Simulation summary

## BiLiI4 (P2/m)
r²SCAN+rVV10 results
field gradient Vzz (Li): 0.06 ×10²¹ V/m²
field gradient's asymmetry (Li): 0.13
quadrupole coupling size (Li): 0.058 MHz
highest NQR line (Li): 0.029 MHz
field gradient Vzz (Bi): -21.7 ×10²¹ V/m²
field gradient's asymmetry (Bi): 0.11